r2SCAN run on BaCaCuGe3 (Fmmm) finished: number of electrons in occupied 4p states per Ge atom = 3.4, occupied Ge 4p band center relative to the Fermi level = -2.77 eV
r2SCAN run on MnNiPd2 (P4/mmm, no. 123) finished: number of electrons in occupied 3d states per Mn atom = 5.5, occupied Mn 3d band center relative to the Fermi level = -2.76 eV, number of electrons in occupied 3d states per Ni atom = 8.8, occupied Ni 3d band center relative to the Fermi level = -1.65 eV, number of electrons in occupied 4d states per Pd atom = 9.4, occupied Pd 4d band center relative to the Fermi level = -3.16 eV
r²SCAN+rVV10 run on MoS4Se4W3 (P3m1, no. 156) finished: number of electrons in occupied 3p states per S atom = 4.3, occupied S 3p band centre relative to the VBM = -4.24 eV
r2SCAN run on CoMnRuV (F-43m, no. 216) finished: number of electrons in occupied 3d states per V atom = 3.8, occupied V 3d band center relative to the Fermi level = -2.44 eV, number of electrons in occupied 3d states per Mn atom = 5.6, occupied Mn 3d band center relative to the Fermi level = -2.69 eV, number of electrons in occupied 3d states per Co atom = 7.8, occupied Co 3d band center relative to the Fermi level = -2.37 eV
r2SCAN run on AuGaZn2 (P2_1/m, no. 11) finished: number of electrons in occupied 4p states per Ga atom = 2.7, occupied Ga 4p band center relative to the Fermi level = -3.87 eV
r2SCAN run on Ba9HIn4 (I4/m, no. 87) finished: number of electrons in occupied 5p states per Ba atom = 6.0, occupied Ba 5p band center relative to the Fermi level = -14.30 eV, number of electrons in occupied 5s states per In atom = 1.7, occupied In 5s band center relative to the Fermi level = -4.78 eV, number of electrons in occupied 5p states per In atom = 3.4, occupied In 5p band center relative to the Fermi level = -0.66 eV
r²SCAN+rVV10 run on At6Cs2LiPu (Fm-3m, no. 225) finished: number of electrons in occupied 5p states per Cs atom = 6.0, occupied Cs 5p band center relative to the Fermi level = -8.88 eV, number of electrons in occupied 6d states per Pu atom = 2.1, occupied Pu 6d band center relative to the Fermi level = -4.01 eV, number of electrons in occupied 5f states per Pu atom = 5.3, occupied Pu 5f band center relative to the Fermi level = -1.15 eV
r²SCAN+rVV10 run on Br6CdZr (P-31c, no. 163) finished: number of electrons in occupied 4d states per Cd atom = 10, occupied Cd 4d band centre relative to the VBM = -7.03 eV, number of electrons in occupied 4d states per Zr atom = 2.5, number of electrons in occupied 4p states per Br atom = 5.4, occupied Br 4p band centre relative to the VBM = -1.42 eV
r2SCAN run on Gd5In3O (I4/mcm, no. 140) finished: number of electrons in occupied 5p states per In atom = 2.4, occupied In 5p band center relative to the Fermi level = -1.28 eV, number of electrons in occupied 2p states per O atom = 4.7, occupied O 2p band center relative to the Fermi level = -5.52 eV
r2SCAN run on Ni2Sb3As (Pm) finished: number of electrons in occupied 4s states per As atom = 1.8, occupied As 4s band center relative to the Fermi level = -11.07 eV, number of electrons in occupied 4p states per As atom = 3.6, occupied As 4p band center relative to the Fermi level = -3.44 eV
r2SCAN run on NbVAl (Imma) finished: number of electrons in occupied 4d states per Nb atom = 4.3, occupied Nb 4d band center relative to the Fermi level = -1.67 eV, number of electrons in occupied 3d states per V atom = 4.0, occupied V 3d band center relative to the Fermi level = -1.44 eV, number of electrons in occupied 3p states per Al atom = 2.4, occupied Al 3p band center relative to the Fermi level = -2.87 eV
r²SCAN+U run on Ca2MoO4F (C2/m) finished: number of electrons in occupied 4d states per Mo atom = 3.5, occupied Mo 4d band centre relative to the VBM = -4.06 eV, number of electrons in occupied 2p states per O atom = 5.0, occupied O 2p band centre relative to the VBM = -2.84 eV, number of electrons in occupied 2p states per F atom = 5.8, occupied F 2p band centre relative to the VBM = -4.21 eV